monoclinic KFe3H2As4O16 (C2/c) was studied in HSE06, where its max abs(m) in Fe atomic spheres equals 4.05 μ_B and its max abs(m) in O atomic spheres equals 0.13 μ_B. cubic MoLiCs2F6 (Fm-3m) was studied in HSE06, where its max abs(m) in Mo atomic spheres equals 1.77 μ_B. Within HSE06, Sr4Ca3MnO8 (R-3m) is found to have a max abs(m) in Mn atomic spheres of 4.44 μ_B. BiNi2SbO6 (R3) was studied in HSE06, where its max abs(m) in Ni atomic spheres equals 1.71 μ_B. Within HSE06, monoclinic GaMnICl4 (C2/m) is found to have a max abs(m) in Mn atomic spheres of 4.43 μ_B. trigonal CsFeS2O8 (P-3m1) was studied in HSE06, where its max abs(m) in Fe atomic spheres equals 4.12 μ_B. Fe2ScSnO6 (P1) was studied in HSE06, where its max abs(m) in Fe atomic spheres equals 3.98 μ_B. FeAs3O9 (Cc) was studied in HSE06, where its max abs(m) in Fe atomic spheres equals 4.10 μ_B.